First-principles data

According to DFT-r2SCAN, Ta2Sr4O9 in P6_3/m, #176 has a hole mass (in the ab plane) of 5.6 m_e and a hole mass (along c) of 16 m_e.

At the DFT-HSE06 level, GaAg3 in Pm-3m, #221 shows a volume of 17.3 Å³ per atom.

At the DFT-r2SCAN level, Zn2Pd9Co in P4/mmm, #123 shows an electrons per atom (filled shells, Co 3d) of 7.5, a band centre from the Fermi level (filled shells, Co 3d) of -2.79 eV, an electrons per atom (filled shells, Pd 4d) of 9.4, a band centre from the Fermi level (filled shells, Pd 4d) of -2.69 eV, an electrons per atom (filled shells, Zn 3d) of 10 and a band centre from the Fermi level (filled shells, Zn 3d) of -6.98 eV.

At the r²SCAN with HSE06 band edges level, lithium replacing carbon in 4H-SiC (2a position with (x, y, z) = (0, 0, 0.19)) (remark: further charges may be stable) shows an emission width at 300 K (hole capture at charge +1) of 0.48 eV.

At the DFT-r2SCAN level, GaNi3LaB in P6/mmm, #191 shows a volume of 13.7 Å³ per atom.

At the DFT-r2SCAN level, S substituting for O (6-fold site) in Ca4O3F2 in C2/m (1 in 9) shows a substitution energy of 2.57 eV.

According to r²SCAN+U shifted to the HSE06 gap, Ti5O8 in P1, #1 has a refractive index at long wavelengths of 2.59, an electronic permittivity of 6.70, a refractive index at 589 nm of 2.96, a birefringence at long wavelengths of 0.209, a birefringence at 589 nm of 0.555 and an onset of direct absorption at 1 per μm of 1.52 eV.

At the DFT-r2SCAN level, NbRh3 in contact with AlGaAs2 (110) shows an interface energy of 0.33 J/m².